Li2TiTeO6 (No. 148)
functional: r²SCAN
magnetic moment: 0.00 μB per formula unit

TlNdTe4 (P4/nbm)
functional: r²SCAN+rVV10
remark: 4f moments left out
net magnetic moment per f.u.: 0.00 μB

Ca2TiO4 (No. 32)
functional: r²SCAN
magnetic moment: 0.00 μB/formula unit

Ca3VO4 (P2/c)
functional: GGA-PBEsol
total magnetic moment: 0.00 μB per formula unit

LiSiB6 (No. 64)
functional: r²SCAN
total spin moment per formula unit: 0.00 μB

Cu3Ni4O7 (No. 1)
functional: r²SCAN+U
net magnetic moment per f.u.: 0.00 μB

Cu2TcBr6 (No. 148)
functional: r²SCAN+rVV10
total spin moment: 0.00 μB per formula unit

NiNb3S6 (No. 182)
functional: r²SCAN
net magnetic moment: 0.00 μB/formula unit